Task: estimate the r2SCAN result for SrCu2In (R-3m).
Answer: shear modulus 23.8 GPa, Young's modulus 61.9 GPa, Poisson ratio 0.30, density 5.91 g/cm³, hydrostatic bulk modulus 48.6 GPa and universal anisotropy index 1.7

Q: What does r2SCAN give for L10 TiGa?
A: The shear modulus is 81 GPa and the Young's modulus is 201 GPa.

Q: What does r2SCAN give for VPt9In2 (P4/mmm)?
A: The shear modulus is 78.9 GPa, the Young's modulus is 212 GPa, the Poisson ratio is 0.35, the density is 18 g/cm³, the hydrostatic bulk modulus is 229 GPa and the universal anisotropy index is 0.22.

Q: What does r2SCAN give for CaAl2Si2O8 (P-3c1)?
A: The shear modulus is 49.7 GPa, the Young's modulus is 129 GPa, the Poisson ratio is 0.30, the density is 2.77 g/cm³, the hydrostatic bulk modulus is 104 GPa and the universal anisotropy index is 0.30.
As measured, CaAl2Si2O8 (Ca-feldspar, P-1) has a Young's modulus of 99 GPa and a Poisson's ratio of 0.303. As measured, CaAl2Si2O8 (anorthite P-1) has a bulk modulus of 83.3 GPa (single crystal, isothermal, K' fixed at 4, Al-Si order parameter 0.92, single-crystal X-ray diffraction). As measured, CaAl2Si2O8 (anorthite, P-1) has a shear modulus of 39.9 GPa (298 K, Voigt-Reuss-Hill average) and a density of 2.77 g/cm³ (293 K).

Q: What does r2SCAN give for AlWSi2ON4F (R3m)?
A: The shear modulus is 55 GPa and the Young's modulus is 137 GPa.